Calculated properties

crystal; symmetry; method; remark; result
Al2PAs; R3m; WC; -; "volume of the unit cell (hexagonal axes) 264.2 Å³; number of atoms in the cell 12"
Co2W; C2/m; HISS; -; "volume of the unit cell 139.0 Å³; number of formula units Z 4; volume per atom 11.58 Å³"
TlGaTe2 (thallium gallium telluride); I4/mcm; r2SCAN0; -; volume of the unit cell (Z = 4) 504.6 Å³
Co3Cu2O4; Pca21; r2SCAN+U; -; "volume of the unit cell (Z = 4) 431.3 Å³; volume per atom 11.98 Å³"
Sr (strontium); Fm-3m; PBEsol+D3(BJ); -; volume of the unit cell (4 atoms) 194.6 Å³
Nb2Y2C3; C2/m; MACE-MPA-0 (machine-learned potential); -; "volume of the unit cell 220.7 Å³; number of atoms in the cell 14"
GeCl2 (germanium dichloride); Pnma; r2SCAN+rVV10; -; "volume of the unit cell 298.0 Å³; number of formula units Z 4"
LaPtSb; I41md; MACE-MPA-0 (machine-learned potential); -; "volume of the unit cell (12 atoms) 315.8 Å³; volume per atom 26.31 Å³"
Co3Fe; P4/mmm; SevenNet-l3i5 (machine-learned potential); not the ground state; "volume of the unit cell 86.34 Å³; number of atoms in the cell 8"
Mn2Li6O5F3; Cc; r2SCAN+U; -; "volume of the unit cell (64 atoms) 539.5 Å³; volume per atom 8.430 Å³"
CoPtFe5; R3m; r2SCAN; -; "volume of the unit cell (hexagonal axes, 21 atoms) 264.8 Å³; volume per atom 12.61 Å³"
UNI; P4/nmm; vdW-DF2; -; "volume of the unit cell 161.1 Å³; number of formula units Z 2; volume per atom 26.85 Å³"
ThMgN2; Pnma; r2SCAN; -; "volume of the unit cell 222.2 Å³; number of formula units Z 4"
HgF; I4/mmm; rev-vdW-DF2; -; "volume of the unit cell (8 atoms) 150.2 Å³; volume per atom 18.77 Å³"
Cs2CdSn3Se8; P212121; optB86b-vdW; -; "volume of the unit cell 1863 Å³; number of formula units Z 4"
L12 Pt3Y; Pm-3m; r2SCAN+SOC; -; "volume of the unit cell (Z = 1) 68.83 Å³; volume per atom 17.21 Å³"
Mn5V3Ti4; Amm2; r2SCAN; -; "volume of the unit cell 340.1 Å³; number of formula units Z 2"
Sr2PtZn; R3m; HSEsol; -; "volume of the unit cell (hexagonal axes) 390.2 Å³; number of atoms in the cell 12"
γ-InSe; R3m; PBE+D3(BJ); -; "volume of the unit cell (hexagonal axes) 351.8 Å³; number of formula units Z 6"
ordered InP0.5As0.25Sb0.25; Pmm2; PBE; -; "volume of the unit cell 236.4 Å³; number of atoms in the cell 8; volume per atom 29.56 Å³"
HB3O5; P21; r2SCAN; -; "volume of the unit cell 125.8 Å³; number of formula units Z 2"
SnWS4; P-3m1; optB86b-vdW; -; "volume of the unit cell 241.0 Å³; number of formula units Z 2"
La2O2Se (lanthanum oxyselenide); P-3m1; r2SCAN; -; "volume of the unit cell (Z = 1) 104.0 Å³; volume per atom 20.81 Å³"
ordered Ga0.5Al0.5As0.5P0.25Sb0.25; P2; r2SCAN+SOC; -; "volume of the unit cell 189.4 Å³; number of atoms in the cell 8"
Al2RuTa; I-4m2; r2SCAN+SOC; -; volume of the unit cell (Z = 2) 120.8 Å³
Ru2AgCu3; Amm2; HISS; -; "volume of the unit cell 162.0 Å³; number of atoms in the cell 12"
Tc2TiO6; P-31m; r2SCAN+U; -; volume of the unit cell (9 atoms) 94.50 Å³
GeAs2Te4; R3m; vdW-DF3-opt2; -; "volume of the unit cell (hexagonal axes) 585.5 Å³; number of formula units Z 3; volume per atom 27.88 Å³"
Fe7V6; R-3m; PET-OMat-S (machine-learned potential); -; "volume of the unit cell (hexagonal axes) 467.3 Å³; number of atoms in the cell 39"
Hf6NiPt; Pm-3; PBEsol; -; volume of the unit cell (8 atoms) 148.9 Å³
La8AgCu2; C2/m; PET-MAD-S 1.6 (machine-learned potential); -; "volume of the unit cell 657.5 Å³; number of formula units Z 2; volume per atom 29.89 Å³"
Zn3MgO4; Cm; SevenNet-l3i5 (machine-learned potential); -; "volume of the unit cell 197.9 Å³; number of formula units Z 2"